1. MnCa2TeO6 in R-3: r²SCAN+U density 4.84 g/cm³, energy above competing phases 28 meV/atom
2. K4TeSe2 in R-3m: r²SCAN+rVV10 density 2.89 g/cm³, energy above competing phases 12 meV/atom, cohesive energy 2.81 eV/atom
3. PdRb2Cl4 in P4/mmm: r²SCAN+rVV10 density 3.18 g/cm³, energy above competing phases -15 meV/atom, cohesive energy 3.29 eV/atom
4. RuCeC2 in Cmcm: r²SCAN density 8.24 g/cm³, energy above competing phases -42 meV/atom, cohesive energy 6.68 eV/atom, states at Fermi level 0.50 per eV per atom
5. LaRh2Ge2 in I4/mmm: r²SCAN density 8.71 g/cm³, energy above competing phases -48 meV/atom, cohesive energy 5.48 eV/atom, states at Fermi level 0.48 per eV per atom
6. Zr2BBr2 in P-3m1: GGA-PBE density 4.97 g/cm³, energy above competing phases -61 meV/atom, cohesive energy 5.47 eV/atom, states at Fermi level 0.26 per eV per atom
7. Fe3Mn6Si3O16 in C2: r²SCAN density 4.77 g/cm³, energy above competing phases 61 meV/atom, cohesive energy 5.48 eV/atom
8. PbAuF8 in P1: r²SCAN density 6.63 g/cm³, energy above competing phases 24 meV/atom, cohesive energy 2.84 eV/atom
9. Eu3Y4Rh4Te5 in R-3m: GGA-PBE density 6.94 g/cm³, energy above competing phases 34 meV/atom, cohesive energy 4.82 eV/atom, states at Fermi level 0.31 per eV per atom
10. MoW2Si6 in C2/m: GGA-PBE density 8.55 g/cm³, energy above competing phases -1 meV/atom, cohesive energy 6.00 eV/atom, states at Fermi level 0.08 per eV per atom
11. Ca2PCl in R-3m: r²SCAN+rVV10 density 2.43 g/cm³, energy above competing phases 17 meV/atom, cohesive energy 4.28 eV/atom
12. Al2RuTh in Cmcm: r²SCAN density 8.20 g/cm³, cohesive energy 5.49 eV/atom, states at Fermi level 0.476 per eV per atom